Computed values

- LiGaS2 (space group I-42d): vdW-DF3-opt2 density 2.94 g/cm³, energy above competing phases -92 meV/atom [experimental value: LiGaS2 (Pna21): density 2.94 g/cm³ (calculated X-ray density)]
- Li2Al (space group Cmcm): r²SCAN density 1.35 g/cm³, energy above competing phases 24 meV/atom, cohesive energy 2.39 eV/atom, states at Fermi level 0.27 per eV per atom
- rhombohedral Mn3NiLa4O12 (space group R-3, no. 148): r2SCAN+rVV10 density 6.93 g/cm³, energy above competing phases 1 meV/atom, cohesive energy 6.31 eV/atom
- α-BeCl2: r²SCAN density 1.87 g/cm³, energy above competing phases 9 meV/atom, cohesive energy 3.77 eV/atom [experimental value: density 1.899 g/cm³ (α' (metastable, orthorhombic body-centred, SiS2 type)); BeCl2 (phase not stated): cohesive energy 3.66 eV per atom (heats of formation)]